{"formula": "alpha-MoB", "xc": "r2SCAN", "vibrational entropy (50 K) [J/(mol K)]": 0.8, "vibrational entropy (100 K) [J/(mol K)]": 5.8, "vibrational entropy (200 K) [J/(mol K)]": 19.6, "vibrational entropy (298 K) [J/(mol K)]": 32.4, "vibrational entropy (600 K) [J/(mol K)]": 61.8, "vibrational entropy (1000 K) [J/(mol K)]": 85.8, "experiment": "standard entropy = 25.3 J/(mol K) (tetragonal, 298 K)"}
{"formula": "Sr5P8", "sg": "C2/m", "xc": "r²SCAN+rVV10", "vibrational entropy (50 K) [J/(mol K)]": 40, "vibrational entropy (100 K) [J/(mol K)]": 129, "vibrational entropy (200 K) [J/(mol K)]": 283, "vibrational entropy (298 K) [J/(mol K)]": 395, "vibrational entropy (600 K) [J/(mol K)]": 610, "vibrational entropy (1000 K) [J/(mol K)]": 772}
{"formula": "SnMoO2", "sg": "P2/c, monoclinic", "xc": "r²SCAN+U+rVV10", "vibrational entropy (50 K) [J/(mol K)]": 12.0, "vibrational entropy (100 K) [J/(mol K)]": 33.2, "vibrational entropy (200 K) [J/(mol K)]": 70.8, "vibrational entropy (298 K) [J/(mol K)]": 101.2, "vibrational entropy (600 K) [J/(mol K)]": 163.6, "vibrational entropy (1000 K) [J/(mol K)]": 213.2}
{"formula": "Rb2PoSe4", "sg": "C2/m", "xc": "r²SCAN+rVV10", "vibrational entropy (50 K) [J/(mol K)]": 68.6, "vibrational entropy (100 K) [J/(mol K)]": 154.0, "vibrational entropy (200 K) [J/(mol K)]": 262.5, "vibrational entropy (298 K) [J/(mol K)]": 329.7, "vibrational entropy (600 K) [J/(mol K)]": 450.1, "vibrational entropy (1000 K) [J/(mol K)]": 538.3}
{"formula": "AgPtAsO6", "sg": "P-31c, trigonal", "xc": "r2SCAN", "vibrational entropy (50 K) [J/(mol K)]": 12.6, "vibrational entropy (100 K) [J/(mol K)]": 42.3, "vibrational entropy (200 K) [J/(mol K)]": 108.0, "vibrational entropy (298 K) [J/(mol K)]": 166.5, "vibrational entropy (600 K) [J/(mol K)]": 298.8, "vibrational entropy (1000 K) [J/(mol K)]": 407.7}
{"formula": "alpha-WC", "xc": "r2SCAN", "vibrational entropy (50 K) [J/(mol K)]": 1.0, "vibrational entropy (100 K) [J/(mol K)]": 6.2, "vibrational entropy (200 K) [J/(mol K)]": 19.6, "vibrational entropy (298 K) [J/(mol K)]": 31.8, "vibrational entropy (600 K) [J/(mol K)]": 60.0, "vibrational entropy (1000 K) [J/(mol K)]": 84.0, "experiment": "standard entropy = 34 J/(mol K) (α, single crystal)"}
{"formula": "GeS", "sg": "P3m1, trigonal", "xc": "r²SCAN+rVV10", "vibrational entropy (50 K) [J/(mol K)]": 10.0, "vibrational entropy (100 K) [J/(mol K)]": 25.2, "vibrational entropy (200 K) [J/(mol K)]": 50.0, "vibrational entropy (298 K) [J/(mol K)]": 67.4, "vibrational entropy (600 K) [J/(mol K)]": 100.8, "vibrational entropy (1000 K) [J/(mol K)]": 125.8, "experiment": "GeS (Pnma): standard entropy = 71 J/(mol K) (298.15 K)"}
{"formula": "BeIn2Se4", "sg": "I-42m, tetragonal", "xc": "r²SCAN+rVV10", "vibrational entropy (50 K) [J/(mol K)]": 37.1, "vibrational entropy (100 K) [J/(mol K)]": 95.2, "vibrational entropy (200 K) [J/(mol K)]": 184.8, "vibrational entropy (298 K) [J/(mol K)]": 245.7, "vibrational entropy (600 K) [J/(mol K)]": 361.9, "vibrational entropy (1000 K) [J/(mol K)]": 450.1}
{"formula": "KPb2Br5", "sg": "I4/mcm, tetragonal", "xc": "r²SCAN+rVV10", "vibrational entropy (50 K) [J/(mol K)]": 94.4, "vibrational entropy (100 K) [J/(mol K)]": 202.4, "vibrational entropy (200 K) [J/(mol K)]": 331.2, "vibrational entropy (298 K) [J/(mol K)]": 408.8, "vibrational entropy (600 K) [J/(mol K)]": 547.2, "vibrational entropy (1000 K) [J/(mol K)]": 649.6}
{"formula": "NiGe2", "sg": "Cmce", "xc": "r2SCAN", "vibrational entropy (50 K) [J/(mol K)]": 8.4, "vibrational entropy (100 K) [J/(mol K)]": 32.4, "vibrational entropy (200 K) [J/(mol K)]": 73.5, "vibrational entropy (298 K) [J/(mol K)]": 101.1, "vibrational entropy (600 K) [J/(mol K)]": 151.8, "vibrational entropy (1000 K) [J/(mol K)]": 189.6}
{"formula": "K2Li14Zr3O14", "sg": "Immm, orthorhombic", "xc": "r2SCAN", "vibrational entropy (50 K) [J/(mol K)]": 26, "vibrational entropy (100 K) [J/(mol K)]": 109, "vibrational entropy (200 K) [J/(mol K)]": 330, "vibrational entropy (298 K) [J/(mol K)]": 541, "vibrational entropy (600 K) [J/(mol K)]": 1026, "vibrational entropy (1000 K) [J/(mol K)]": 1426}
{"formula": "tetragonal Na3PS4", "sg": "P-421c, tetragonal", "xc": "r2SCAN", "vibrational entropy (50 K) [J/(mol K)]": 28.8, "vibrational entropy (100 K) [J/(mol K)]": 85.6, "vibrational entropy (200 K) [J/(mol K)]": 180.8, "vibrational entropy (298 K) [J/(mol K)]": 248.0, "vibrational entropy (600 K) [J/(mol K)]": 378.4, "vibrational entropy (1000 K) [J/(mol K)]": 478.4}
{"formula": "CaSeO3", "sg": "P21/c, monoclinic", "xc": "r2SCAN", "vibrational entropy (50 K) [J/(mol K)]": 7.5, "vibrational entropy (100 K) [J/(mol K)]": 29.0, "vibrational entropy (200 K) [J/(mol K)]": 73.5, "vibrational entropy (298 K) [J/(mol K)]": 109.0, "vibrational entropy (600 K) [J/(mol K)]": 184.0, "vibrational entropy (1000 K) [J/(mol K)]": 244.5}
{"formula": "heazlewoodite-type Ni3Se2", "xc": "r2SCAN", "vibrational entropy (50 K) [J/(mol K)]": 10.0, "vibrational entropy (100 K) [J/(mol K)]": 43.0, "vibrational entropy (200 K) [J/(mol K)]": 106.0, "vibrational entropy (298 K) [J/(mol K)]": 150.5, "vibrational entropy (600 K) [J/(mol K)]": 234.5, "vibrational entropy (1000 K) [J/(mol K)]": 297.5}
{"formula": "TaIr7", "sg": "Fm-3m, cubic", "xc": "r2SCAN", "vibrational entropy (50 K) [J/(mol K)]": 23.2, "vibrational entropy (100 K) [J/(mol K)]": 95.2, "vibrational entropy (200 K) [J/(mol K)]": 209.6, "vibrational entropy (298 K) [J/(mol K)]": 284.8, "vibrational entropy (600 K) [J/(mol K)]": 421.6, "vibrational entropy (1000 K) [J/(mol K)]": 522.4}
{"formula": "Ba2Cu2ZrS5", "sg": "C2/m, monoclinic", "xc": "r2SCAN", "vibrational entropy (50 K) [J/(mol K)]": 43, "vibrational entropy (100 K) [J/(mol K)]": 123, "vibrational entropy (200 K) [J/(mol K)]": 253, "vibrational entropy (298 K) [J/(mol K)]": 343, "vibrational entropy (600 K) [J/(mol K)]": 511, "vibrational entropy (1000 K) [J/(mol K)]": 637}
{"formula": "RbLuBeF6", "sg": "P21/m, monoclinic", "xc": "r2SCAN", "vibrational entropy (50 K) [J/(mol K)]": 20.7, "vibrational entropy (100 K) [J/(mol K)]": 68.4, "vibrational entropy (200 K) [J/(mol K)]": 154.8, "vibrational entropy (298 K) [J/(mol K)]": 222.3, "vibrational entropy (600 K) [J/(mol K)]": 360.9, "vibrational entropy (1000 K) [J/(mol K)]": 471.6}
{"formula": "Ba3B6O11(OH)2", "sg": "Pc, monoclinic", "xc": "r2SCAN", "vibrational entropy (50 K) [J/(mol K)]": 36, "vibrational entropy (100 K) [J/(mol K)]": 106, "vibrational entropy (200 K) [J/(mol K)]": 238, "vibrational entropy (298 K) [J/(mol K)]": 353, "vibrational entropy (600 K) [J/(mol K)]": 636, "vibrational entropy (1000 K) [J/(mol K)]": 898}
{"formula": "Sr2AgAuO4", "sg": "C2/m, monoclinic", "xc": "r2SCAN", "vibrational entropy (50 K) [J/(mol K)]": 27.2, "vibrational entropy (100 K) [J/(mol K)]": 76.8, "vibrational entropy (200 K) [J/(mol K)]": 160.8, "vibrational entropy (298 K) [J/(mol K)]": 224.8, "vibrational entropy (600 K) [J/(mol K)]": 352.8, "vibrational entropy (1000 K) [J/(mol K)]": 452.0}
{"formula": "C40 CrSi2", "sg": "P6222, hexagonal", "xc": "r2SCAN", "vibrational entropy (50 K) [J/(mol K)]": 0.6, "vibrational entropy (100 K) [J/(mol K)]": 6.3, "vibrational entropy (200 K) [J/(mol K)]": 28.8, "vibrational entropy (298 K) [J/(mol K)]": 50.4, "vibrational entropy (600 K) [J/(mol K)]": 96.9, "vibrational entropy (1000 K) [J/(mol K)]": 133.5, "experiment": "standard entropy = 13.96 cal/(mol K) (298 K)"}
{"formula": "La2MoO6", "sg": "P21/c, monoclinic", "xc": "r2SCAN", "vibrational entropy (50 K) [J/(mol K)]": 22.5, "vibrational entropy (100 K) [J/(mol K)]": 63.9, "vibrational entropy (200 K) [J/(mol K)]": 143.1, "vibrational entropy (298 K) [J/(mol K)]": 208.8, "vibrational entropy (600 K) [J/(mol K)]": 346.5, "vibrational entropy (1000 K) [J/(mol K)]": 456.3}
{"formula": "ordered KI0.5Br0.5", "sg": "R-3m, rhombohedral", "xc": "r²SCAN+rVV10", "vibrational entropy (50 K) [J/(mol K)]": 20.8, "vibrational entropy (100 K) [J/(mol K)]": 46.8, "vibrational entropy (200 K) [J/(mol K)]": 78.6, "vibrational entropy (298 K) [J/(mol K)]": 98.0, "vibrational entropy (600 K) [J/(mol K)]": 132.6, "vibrational entropy (1000 K) [J/(mol K)]": 158.0}
{"formula": "FrYbCl3", "sg": "Pm-3m", "xc": "r²SCAN+rVV10", "vibrational entropy (50 K) [J/(mol K)]": 53.5, "vibrational entropy (100 K) [J/(mol K)]": 113.0, "vibrational entropy (200 K) [J/(mol K)]": 188.5, "vibrational entropy (298 K) [J/(mol K)]": 235.5, "vibrational entropy (600 K) [J/(mol K)]": 321.5, "vibrational entropy (1000 K) [J/(mol K)]": 384.5}
{"formula": "Ca3Si2O7", "sg": "Ima2, orthorhombic", "xc": "r2SCAN", "vibrational entropy (50 K) [J/(mol K)]": 10, "vibrational entropy (100 K) [J/(mol K)]": 44, "vibrational entropy (200 K) [J/(mol K)]": 130, "vibrational entropy (298 K) [J/(mol K)]": 204, "vibrational entropy (600 K) [J/(mol K)]": 373, "vibrational entropy (1000 K) [J/(mol K)]": 515, "experiment": "Ca3Si2O7 (rankinite, P21/c): standard entropy = 50.38 cal/(mol K) (298 K)"}
{"formula": "hexagonal Pr(OH)3", "xc": "r2SCAN", "vibrational entropy (50 K) [J/(mol K)]": 7.0, "vibrational entropy (100 K) [J/(mol K)]": 26.6, "vibrational entropy (200 K) [J/(mol K)]": 72.8, "vibrational entropy (298 K) [J/(mol K)]": 113.4, "vibrational entropy (600 K) [J/(mol K)]": 203.0, "vibrational entropy (1000 K) [J/(mol K)]": 276.5, "experiment": "standard entropy = 131.7 J/(mol K) (hexagonal, 298 K)"}
{"formula": "Ca5In2P6", "sg": "Pbam, orthorhombic", "xc": "r2SCAN", "vibrational entropy (50 K) [J/(mol K)]": 32, "vibrational entropy (100 K) [J/(mol K)]": 120, "vibrational entropy (200 K) [J/(mol K)]": 280, "vibrational entropy (298 K) [J/(mol K)]": 395, "vibrational entropy (600 K) [J/(mol K)]": 611, "vibrational entropy (1000 K) [J/(mol K)]": 775}
{"formula": "SrNiP2O7", "sg": "P21/c, monoclinic", "xc": "r²SCAN+U", "vibrational entropy (50 K) [J/(mol K)]": 12, "vibrational entropy (100 K) [J/(mol K)]": 50, "vibrational entropy (200 K) [J/(mol K)]": 125, "vibrational entropy (298 K) [J/(mol K)]": 190, "vibrational entropy (600 K) [J/(mol K)]": 339, "vibrational entropy (1000 K) [J/(mol K)]": 466}
{"formula": "Zn2Fe3RhO8", "sg": "R-3m", "xc": "r²SCAN+U", "vibrational entropy (50 K) [J/(mol K)]": 11, "vibrational entropy (100 K) [J/(mol K)]": 53, "vibrational entropy (200 K) [J/(mol K)]": 157, "vibrational entropy (298 K) [J/(mol K)]": 252, "vibrational entropy (600 K) [J/(mol K)]": 463, "vibrational entropy (1000 K) [J/(mol K)]": 633}
{"formula": "Na5Eu4Si4O16F", "sg": "I-4, tetragonal", "xc": "r2SCAN", "vibrational entropy (50 K) [J/(mol K)]": 51, "vibrational entropy (100 K) [J/(mol K)]": 183, "vibrational entropy (200 K) [J/(mol K)]": 444, "vibrational entropy (298 K) [J/(mol K)]": 648, "vibrational entropy (600 K) [J/(mol K)]": 1089, "vibrational entropy (1000 K) [J/(mol K)]": 1449}
{"formula": "L21 Fe2VGa", "xc": "r2SCAN", "vibrational entropy (50 K) [J/(mol K)]": 4.4, "vibrational entropy (100 K) [J/(mol K)]": 24.4, "vibrational entropy (200 K) [J/(mol K)]": 70.4, "vibrational entropy (298 K) [J/(mol K)]": 105.2, "vibrational entropy (600 K) [J/(mol K)]": 171.6, "vibrational entropy (1000 K) [J/(mol K)]": 221.6}
{"formula": "La5Sn2O12", "sg": "C2/m, monoclinic", "xc": "r2SCAN", "vibrational entropy (50 K) [J/(mol K)]": 34, "vibrational entropy (100 K) [J/(mol K)]": 124, "vibrational entropy (200 K) [J/(mol K)]": 306, "vibrational entropy (298 K) [J/(mol K)]": 452, "vibrational entropy (600 K) [J/(mol K)]": 752, "vibrational entropy (1000 K) [J/(mol K)]": 988}
{"formula": "ScOBr", "sg": "Pmmn", "xc": "r²SCAN+rVV10", "vibrational entropy (50 K) [J/(mol K)]": 10.2, "vibrational entropy (100 K) [J/(mol K)]": 26.4, "vibrational entropy (200 K) [J/(mol K)]": 56.1, "vibrational entropy (298 K) [J/(mol K)]": 79.2, "vibrational entropy (600 K) [J/(mol K)]": 126.6, "vibrational entropy (1000 K) [J/(mol K)]": 163.5}